Calculated properties

Hf1 Ta1 Zr14 (Amm2) by r2SCAN meta-GGA => nearest neighbours (Zr–Ta) 2.95 Å, nearest neighbours (Zr–Zr) 3.05 Å, nearest neighbours (Hf–Zr) 3.10 Å
Cu1 Ga1 Mn4 Se8 (F4̄3m) by r2SCAN meta-GGA => plasma frequency 2.43 eV, rms Fermi velocity 3.61 ×10⁵ m/s, resistivity times mean free path 31.8 ×10⁻¹⁶ Ω m², spin polarisation of current 94 %
B2 Cr1 Hf1 (Amm2) by r2SCAN meta-GGA (remark: metallic, and in good metals electrons carry most of the heat) => bulk over shear modulus 1.31, longitudinal sound speed 6.94 km/s, transverse sound speed 4.27 km/s, mean sound speed 4.71 km/s, Debye temperature 641 K, minimum lattice thermal conductivity 1.8 W/(m K)
Cu1 Ga1 Hg2 Te4 (I4̄) by r2SCAN+rVV10 => bulk over shear modulus 2.60, longitudinal sound speed 3.25 km/s, transverse sound speed 1.64 km/s, mean sound speed 1.84 km/s, Debye temperature 175 K, minimum lattice thermal conductivity 0.37 W/(m K)